Computed values

According to DFT-PBEsol, La2GaAl2Ge in P-6m2 (+1% (0001) biaxial strain) has a softest optical mode frequency at q = 0 (negative if unstable) of 50.89 cm^-1.

According to DFT-r2SCAN, NbV7C8 in P3m1 has a ΔEf of -0.07 eV per atom.

At the r2SCAN + spin-orbit coupling level, Pd2OF2 in I41/amd (remark: The undoped crystal's own electrons and holes change the coefficient by 10 μV/K or more up to 10¹⁹ per cm³ at 900 K, and the second set's often at heavier doping and lower temperature too. Those values, of which some even have their sign reversed, hang on the gap, and on giving electrons and holes the same relaxation time. r2SCAN usually makes a gap too narrow. HSE06 gives these bands a gap of 2.87 eV; The holes are so heavy that they may hop rather than move in bands, which the calculation assumes) shows a ni at 600 K of 1.7e+16 cm⁻³ and a ni at 900 K of 1.3e+18 cm⁻³.

At the r2SCAN+rVV10 with HSE06 band edges level, the cubic SrTiO3(100)/trigonal Nd2O3(0001) interface (remark: 4f levels left out) shows a band offset VBM(film) − VBM(substrate) of -0.267 eV and a band offset CBM(film) − CBM(substrate) of -2.20 eV.

According to DFT-r2SCAN, RbLiCmO3 in Cmcm has a Fermi-level density of states of 0.24 per eV per atom.

According to r2SCAN with HSE06 band edges, As on Se's site in Cu3PSe4 in Pmn21 (site 4b at 0.24 0.66 0.62) has a charge-state transition level (0/1−) referenced to the VBM of 0.04 eV and a charge-state transition level (0/1−) under the CBM of 1.02 eV.

According to DD-r2SCANH, a neutral Li interstitial in CsFeCl4 in Pnma (24-atom cell) (remark: doubtful) has a computed max. energy gap near EF of 2.596 eV.

At the r2SCAN+U level, VO2 in C2/m shows a C11 of 185 GPa, a C12 of 82.9 GPa, a C13 of 147 GPa, a C22 of 347 GPa, a C23 of 121 GPa and a C33 of 333 GPa.

At the DFT-HSE06 level, KSr2PuBr8 in P2/m shows a computed min. direct gap of 3.48 eV.

At the DFT-PBEsol level, Ba2AuAs in Fm-3m shows a mean atomic volume of 30.1 Å³ per atom.

At the r2SCAN+rVV10 and r2SCAN level, Bi4GeTe6S in P-3m1 shows a vibrational frequency with the highest IR intensity of 46 cm^-1, an intensity of the strongest IR band of 5649 km/mol, a combined IR intensity of all vibrational modes of 9526 km/mol and a maximum polar LO phonon wavenumber of 225 cm^-1.

According to HSEsol, TaPt2 in Immm (remark: without LO-TO splitting) has a maximum zone-center phonon frequency (no LO-TO splitting) of 179 cm^-1.

According to DFT-r2SCAN, YIr4Zn8 in I4/mmm has a L* of 71, an a* (CIELAB colour) of 10, a b* (CIELAB color) of 2 and a C* value in CIELAB color space of 10.

According to DFT-HSE06, Li2MgCrRe2B6P12 in P31m has a computed band gap of 1.11 eV.

At the DFT-r2SCAN level, Ca2AgAu in Pmc21 shows a compression modulus of 46 GPa.

At the r2SCAN+rVV10 level, C9H9N in P21/c shows an energy above the ground-state hull of 242 meV per atom, an E_coh of 4.95 eV per atom and a crystallographic density Dx of 1.23 g/cm^3.

According to DFT-r2SCAN, HoAu2 in I4/mmm has a reflectance dip wavelength of 450 nm and a reflectance at the dip of 39 %.

According to DFT-PBEsol, MgNiIn in I4mm has a mean atomic volume of 16.4 Å³ per atom.

At the r2SCAN+rVV10 level, Ge2(BF4)F3 in Pnma shows a distance between the nearest boron and fluorine atoms of 1.40 Å and a distance between the nearest germanium and fluorine atoms of 1.93 Å.

At the DFT-r2SCAN level, Hf2BSe in R-3m shows a magnitude of e²qQ/h at the B site of 0.082 MHz, a maximum boron nuclear quadrupole resonance (NQR) frequency of 0.041 MHz, an electric field gradient Vzz at Se of 4.99 ×10²¹ V/m² and a (Vxx − Vyy)/Vzz at the Se site of 0.00.

According to DFT-HSE06, Mg3FeO4 in P21/m has a computed band gap of 2.89 eV.

According to PET-OMATPES (a learned potential that was trained on r2SCAN), at its own relaxed structure and not DFT's, Li2B4O7 in I41cd has a ΔEf of -2.58 eV per atom. In experiments on it, the formation enthalpy is -3377 kJ/mol (tetragonal).

According to DFT-r2SCAN, Pd6Si in Cmcm has a L* of 81, an a* (CIELAB colour) of 3, a b* (CIELAB color) of 3 and a C* value in CIELAB color space of 4.

According to DFT-r2SCAN, Na2PdSe2 in Cmc21 has a powder SHG coefficient of 37.6 pm/V, a largest second-harmonic generation d coefficient for all-parallel polarisations of 67.7 pm/V and a Miller's rule coefficient Δ of 0.153 pm/V.

At the r2SCAN+rVV10 level, tetragonal Sn(100) on orthorhombic Ba2ZnAs2(110), lattice match 2 shows a shortest interfacial contact distance of 2.73 Å and an interface dipole (ID) of 1.90 eV.

At the DFT-r2SCAN level, ScZrSnC in P-3m1 shows a bare conduction-electron plasma energy Ep of 3.94 eV, a lowest of the three principal unscreened plasma energies of 1.90 eV, a lowest plasmon excitation energy of 16.13 eV, an αs (opaque sample) of 47 %, a fraction of daylight transmitted by a 10-nm-thick film of 24 % and an energy width ΔE of the hyperbolic window of 0.00 eV.

According to DFT-r2SCAN, TaPt9Zn2 in P4/mmm has a (Vxx − Vyy)/Vzz at the Ta site of 0.00, an electric field gradient Vzz at Zn of 0.45 ×10²¹ V/m² and a (Vxx − Vyy)/Vzz at the Zn site of 0.00.

According to r2SCAN+rVV10, Rb3UNp3Se8 in R-3m has a mn* parallel to the (001) plane of 3.5 m_e.

According to DFT-r2SCAN, La2MoN4 in P21/c has a G of 53.9 GPa, an elastic modulus (E) of 141 GPa, a Poisson's ratio of 0.31, a crystallographic density Dx of 6.34 g/cm^3, a B of 122 GPa and a universal anisotropic index of 0.32.

At the DFT-r2SCAN level, Mo2GaC in R3m shows a softest optical mode frequency at q = 0 (negative if unstable) of 116.5 cm^-1.

At the DFT-r2SCAN level, hexagonal TmH3 in P-3c1 shows an ε2^inter(0.5 eV) of 0.00, an ε2^inter(0.75 eV) of 0.00, an ε2^inter(1 eV) of 0.00, an ε2^inter(1.25 eV) of 0.00, an ε2^inter(1.5 eV) of 0.01 and an ε2^inter(2 eV) of 0.33.

At the DFT-r2SCAN level, BaW2TeO9 in P21 shows a main Raman peak position of 951 cm^-1, an area % of the strongest Raman peak of 17, a scattering efficiency of the strongest Raman line of 290 ×10⁻⁹ per cm per sr, a spectrally integrated Raman efficiency (all bands) of 1700 ×10⁻⁹ per cm per sr and an average electronic contribution to the dielectric constant of 4.16.